Computed values

## Cd<sub>3</sub>MgTe<sub>4</sub> in I-42m, #121
r2SCAN + spin-orbit coupling results
a-axis electrical conductivity per relaxation time σ/τ of the undoped material at 900 K: 0.00067 ×10¹⁸ per Ω m s
undoped electrical conductivity over relaxation time along the c axis at 900 K: 0.00065 ×10¹⁸ per Ω m s

## Ba3Zn2(BO3)3F in Pnma
r2SCAN results
formation enthalpy: -2.8 eV per atom

## Cr<sub>4</sub>Ti<sub>2</sub>Si<sub>5</sub> in Ibam, #72
r2SCAN results
elastic constant C<sub>11</sub>: 352 GPa
elastic constant C<sub>12</sub>: 99.1 GPa
elastic constant C<sub>13</sub>: 36.4 GPa
elastic constant C<sub>22</sub>: 363 GPa
elastic constant C<sub>23</sub>: 50.7 GPa
elastic constant C<sub>33</sub>: 358 GPa

## Ir<sub>4</sub>Ti<sub>3</sub>Mg in R-3m, #166
r2SCAN results
Re ε<sub>r</sub> at 633 nm wavelength: 8.1
imaginary relative permittivity (2nk) at 633 nm: 21

## Ni<sub>10</sub>SnGeO<sub>20</sub>B<sub>4</sub> in P2<sub>1</sub>/m, #11
r2SCAN+U results
density ρ: 5.55 g cm⁻³
energy above the convex hull of competing phases: 2 meV atom⁻¹

## Ti<sub>2</sub>MgCaO<sub>6</sub> in R3, #146
HSE06 results
excess enthalpy over a mechanical mixture of R-3 MgTiO<sub>3</sub> and R-3 CaTiO<sub>3</sub>: 10.79 meV atom⁻¹

## AlGa<sub>2</sub>Ta in I4/mmm, #139
r2SCAN results
mean Bader atomic volume of tantalum: 19.1 Å^3
mean Bader atomic volume of gallium: 16.1 Å^3
mean Bader atomic volume of aluminum: 10.7 Å^3

## Sc<sub>7</sub>AuBi<sub>8</sub>Sr<sub>16</sub>O<sub>48</sub>(110) in P-1, #2
r2SCAN results
remark: may be polar
surface energy: 1.1 J/m²

## CrBiO<sub>3</sub> in R3c, #161
r2SCAN+U results
effective mass of electrons in the (001) plane: 0.59 m₀
c-axis electron effective mass: 0.50 m₀

## AgYSrSSe<sub>2</sub> in Cmcm, #63
PBEsol results
calculated E<sub>g</sub>: 1.3 eV

## Pb<sub>2</sub>PdNiSc<sub>2</sub>Li<sub>2</sub> in P-4m2, #115
r2SCAN + spin-orbit coupling results
spin splitting ΔE<sub>VB</sub>: 18 meV
spin splitting of the conduction band: 8 meV
SOC-induced spin-splitting parameter α (conduction band): 0.14 eV Å

## BiSbS<sub>2</sub>Br<sub>2</sub> in P-1, #2
HSE06+D3(BJ) results
volume per atom: 26 Å³/atom